DFT results

tetragonal Sr2CuZn7 (P-4m2, #115) was studied in r2SCAN meta-GGA, where its hull distance equals 37 meV atom⁻¹, its atomisation energy per atom equals 1.98 eV atom⁻¹, its electronic density of states at the Fermi level N(EF) equals 0.48 per eV per atom, its band value of the electronic specific heat coefficient equals 11.3 mJ/(mol K²) and its ρ equals 5.86 g/cm3.